Hf<sub>3</sub>Pd<sub>4</sub>P<sub>4</sub> (Pm) / r²SCAN / density of electronic states at ε<sub>F</sub>: 0.089 per eV per atom
Ni9Zn2Al (P4/mmm) / r²SCAN / density of electronic states at ε<sub>F</sub>: 0.64 per eV per atom